Calculations on InAl3P2As2 in #38 (+1.2% uniaxial deformation along [100]) with HSE06 yield a theoretical bandgap energy of 1.77 eV. Calculations on the Ir-Ru compound IrRu7 in #225 with revTPSS yield a theoretical bandgap energy of 0.00 eV. Calculations on cesium silver mercury arsenide (Cs2Ag2HgAs2) in #12 with HSE06 with spin-orbit coupling yield a theoretical bandgap energy of 2.18 eV. With HSE06, we obtain for TiMo8 in I4/mmm a theoretical bandgap energy of 0.00 eV. With r2SCAN+U+rVV10, we obtain for cesium manganese chloride in #166 a theoretical bandgap energy of 4.49 eV. Calculations on Rb(H2SeO3)(HSeO3) in #19 with PBE0 yield a theoretical bandgap energy of 6.54 eV. In experiments on it, the optical gap is 4.84 eV (single crystal, 293 K, optical absorption edge). With r²SCAN, we obtain for Zr4Sb3 in I-43d a theoretical bandgap energy of 0.00 eV. Calculations on Ag2Te2O7 in Imma with MS-PBEl yield a theoretical bandgap energy of 0.00 eV. Calculations on Tl2Ag3(PO4)3 in #15 with HSE06 yield a theoretical bandgap energy of 2.08 eV. Calculations on C16H19ClFN in #2 with HSE06 yield a theoretical bandgap energy of 5.10 eV. Calculations on lithium strontium bismuth antimonide (Li4Sr4Bi3Sb) in #107 with HSE12 yield a theoretical bandgap energy of 1.38 eV. With r²SCAN, we obtain for HfSn3 in Pmma a theoretical bandgap energy of 0.00 eV. Calculations on the Co-Mn compound CoMn in #123 with LDA yield a theoretical bandgap energy of 0.00 eV. With RPBE, we obtain for pyrite-type nickel disulfide a theoretical bandgap energy of 0.00 eV. In the lab, it shows a band gap of 0.27 eV (vaesite, 300 K, approximate value). With HSE06, we obtain for V2CSe2 in P-3m1 a theoretical bandgap energy of 0.00 eV. With HSE06, we obtain for C13H8ClNO4 in #9 a theoretical bandgap energy of 3.30 eV.